Bi3B7O12 in P-1, #2
functional: r²SCAN
mean atoms-in-molecules (AIM) basin volume for Bi: 30.1 Å³
mean atoms-in-molecules (AIM) basin volume for B: 1.4 Å³
mean atoms-in-molecules (AIM) basin volume for O: 14.9 Å³

Na2CaAsF in P4/mmm, #123
functional: r2SCAN shifted to the HSE06 gap
calculated E_onset − Eg: 0.10 eV
absorption threshold for vertical transitions at α = 10 μm⁻¹: 2.20 eV
direct optical absorption coefficient α at λ = 589 nm: 6.1 per μm
ideal solar cell efficiency for a 0.5 μm thick absorber with direct absorption only: 21.5 %